DFT results

Task: estimate the DFT-r2SCAN result for La2Ni16In (space group R3m).
Answer: energy above hull 41 meV/atom, cohesive energy 4.59 eV/atom, states at Fermi level 1.01 per eV per atom, unenhanced Sommerfeld coefficient 45.4 mJ/(mol K²) and density 8.85 g/cm³

Task: estimate the DFT-r2SCAN result for SrPt2GaSi (space group P4/nmm).
Answer: energy above hull 35 meV/atom, cohesive energy 5.07 eV/atom, states at Fermi level 0.54 per eV per atom, unenhanced Sommerfeld coefficient 6.40 mJ/(mol K²), density 10.04 g/cm³ and formation energy with spin-orbit coupling -0.922 eV/atom

Q: What does DFT-r2SCAN give for InGa2Sn3 (space group Pn-3m)?
A: The energy above hull is 162 meV/atom, the cohesive energy is 2.81 eV/atom, the states at Fermi level is 0.49 per eV per atom, the unenhanced Sommerfeld coefficient is 6.96 mJ/(mol K²), the density is 6.39 g/cm³ and the formation energy with spin-orbit coupling is 0.165 eV/atom.

Q: What does r2SCAN+rVV10 give for amorphous Si46N34C20 at 2.736 g/cm³ (remark: a learned potential made the glass; the glass is under strong stress)?
A: The vibrational entropy at 300 K is 1.27 k_B per atom and the zero-point energy is 102 meV/atom.

Task: estimate the DFT-r2SCAN result for MoNiP₂ (space group P6₃/mmc, #194).
Answer: isochoric heat capacity (50 K) 10.8 J/(mol K), isochoric heat capacity (100 K) 38.0 J/(mol K), isochoric heat capacity (200 K) 72.8 J/(mol K), isochoric heat capacity (298 K) 86.0 J/(mol K), isochoric heat capacity (600 K) 96.0 J/(mol K) and isochoric heat capacity (1000 K) 98.4 J/(mol K)

Q: What does r2SCAN, quasi-harmonic to first order, at constant pressure, with the electrons' part, if any give for Mg2VRh5B2 (space group P4/mbm)?
A: The heat capacity at constant pressure at 300 K by r2SCAN is 223 J/(mol K).

Task: estimate the a learned potential, harmonic, at constant volume, without any electrons' part, on a structure that the potential relaxed and DFT didn't result for Sc₃Pt₈Al₁₉ (space group P6₃/mmc, #194) (element: Sc).
Answer: harmonic heat capacity at 298 K by a learned potential 669 J/(mol K)

Q: What does DFT-r2SCAN give for SrPt₂In (space group Pmma, #51)?
A: The energy above hull is 95 meV/atom, the cohesive energy is 4.66 eV/atom, the states at Fermi level is 0.46 per eV per atom, the unenhanced Sommerfeld coefficient is 4.36 mJ/(mol K²), the density is 10.82 g/cm³ and the formation energy with spin-orbit coupling is -0.736 eV/atom.

Task: estimate the PET-OMAD-S (machine-learned potential) result for MgTiIrIn (space group F4̄3m, #216).
Answer: lowest optical phonon at the zone centre (negative if imaginary) 138.7 cm⁻¹, mean linear thermal expansion coefficient at 300 K 11.71 10⁻⁶/K, mean Grüneisen parameter at 300 K 2.160, heat capacity at constant pressure at 300 K 94.44 J/(mol K) and entropy at 298.15 K 131.92 J/(mol K)

Task: estimate the DFT-r2SCAN result for Mn₄Ni₁₅Ga (space group P4/mmm, #123).
Answer: energy above hull 1 meV/atom, cohesive energy 4.49 eV/atom, states at Fermi level 0.46 per eV per atom, unenhanced Sommerfeld coefficient 21.6 mJ/(mol K²) and density 8.71 g/cm³

Task: estimate the DFT-r2SCAN result for CrRh₅Cu₂ (space group I4/mmm, #139).
Answer: energy above hull 38 meV/atom, cohesive energy 4.85 eV/atom, states at Fermi level 0.86 per eV per atom, unenhanced Sommerfeld coefficient 16.16 mJ/(mol K²) and density 10.96 g/cm³

Q: What does r2SCAN, harmonic give for Ba5Ga6O14 (space group Cmc21)?
A: The ratio of the lowest phonon gap's upper edge to its lower (1 if there is no gap) by r2SCAN is 1.04, the zero-point energy by r2SCAN is 57.5 meV per atom and the vibrational entropy at 298 K by r2SCAN is 608 J/(mol K).

Task: estimate the PBEsol+DMFT result for V6GeSi (space group Pm-3) (at 6 GPa).
Answer: electronic heat capacity coefficient γ 46.568 mJ/(mol K²)

Q: What does DFT-r2SCAN give for MgMn₃Rh₃P₄ (space group P6̄m2, #187)?
A: The energy above hull is 1 meV/atom, the cohesive energy is 4.51 eV/atom, the states at Fermi level is 0.42 per eV per atom, the unenhanced Sommerfeld coefficient is 10.8 mJ/(mol K²) and the density is 6.80 g/cm³.

Task: estimate the DFT-r2SCAN result for Pt₆CuGa (space group P4/mmm, #123).
Answer: energy above hull 40 meV/atom, cohesive energy 5.37 eV/atom, states at Fermi level 0.98 per eV per atom, unenhanced Sommerfeld coefficient 18.48 mJ/(mol K²), density 18.43 g/cm³ and formation energy with spin-orbit coupling -0.248 eV/atom

Task: estimate the PBEsol+DMFT result for zinc-blende MnN (space group F-43m).
Answer: electronic heat capacity coefficient γ 8.946 mJ/(mol K²)